First-principles data

DFT (r2SCAN) predicts that Ti4AuInN2 (P-6m2) has a ⟨ε_2^inter⟩ (800–2500 nm) of 40.
DFT (r2SCAN) gives MoFe2Ni9 (No. 123) a ⟨ε_2^inter⟩ (800–2500 nm) of 65.
DFT (r2SCAN) gives MgAu14Zn (No. 123) a ⟨ε_2^inter⟩ (800–2500 nm) of 20.
DFT (r2SCAN) gives Zr2Ni4GaSb (No. 164) a ⟨ε_2^inter⟩ (800–2500 nm) of 22.
DFT (r2SCAN) gives SrAgZnGe2 (No. 119) a ⟨ε_2^inter⟩ (800–2500 nm) of 13.
DFT (r2SCAN) predicts that Sr2Au15In2 (R-3m) has a ⟨ε_2^inter⟩ (800–2500 nm) of 44.
DFT (r2SCAN) gives CaFe5As3 (P21/m) a ⟨ε_2^inter⟩ (800–2500 nm) of 26.
DFT (r2SCAN) predicts that YSc2In (Immm) has a ⟨ε_2^inter⟩ (800–2500 nm) of 31.
DFT (r2SCAN) predicts that Zr7Ni3 (P63mc) has a ⟨ε_2^inter⟩ (800–2500 nm) of 55.
DFT (r2SCAN) predicts that fluorite-type LaH2 (No. 225) has a ⟨ε_2^inter⟩ (800–2500 nm) of 0.03.
DFT (r2SCAN) predicts that HoRu2P2 (No. 139) has a ⟨ε_2^inter⟩ (800–2500 nm) of 22.
DFT (r2SCAN) gives Sr2Ru2BP2 (No. 12) a ⟨ε_2^inter⟩ (800–2500 nm) of 13.
DFT (r2SCAN) predicts that MgAuIn (No. 216) has a ⟨ε_2^inter⟩ (800–2500 nm) of 26.
DFT (r2SCAN) gives YPtSn3 (No. 107) a ⟨ε_2^inter⟩ (800–2500 nm) of 38.
DFT (r2SCAN) gives MgHf2Pd9 (P4/mmm) a ⟨ε_2^inter⟩ (800–2500 nm) of 13.
DFT (r2SCAN) gives Y2ScMgO (P4/mmm) a ⟨ε_2^inter⟩ (800–2500 nm) of 20.
DFT (r2SCAN) predicts that MoSb2Se (No. 14) has a ⟨ε_2^inter⟩ (800–2500 nm) of 8.5.
DFT (r2SCAN) gives PuMo2Si2C (No. 123) a ⟨ε_2^inter⟩ (800–2500 nm) of 37.
DFT (r2SCAN) gives AgGeS2 (No. 31) a ⟨ε_2^inter⟩ (800–2500 nm) of 5.2.
DFT (r2SCAN) predicts that TiMo (Imma) has a ⟨ε_2^inter⟩ (800–2500 nm) of 42.
DFT (r2SCAN) predicts that Ti2Cu2Au (No. 127) has a ⟨ε_2^inter⟩ (800–2500 nm) of 27.
DFT (r2SCAN) predicts that TaCo (P63/mmc) has a ⟨ε_2^inter⟩ (800–2500 nm) of 52.
DFT (r2SCAN) gives NiAl (No. 148) a ⟨ε_2^inter⟩ (800–2500 nm) of 41.
DFT (r2SCAN) gives Pd8AgGa2 (No. 12) a ⟨ε_2^inter⟩ (800–2500 nm) of 39.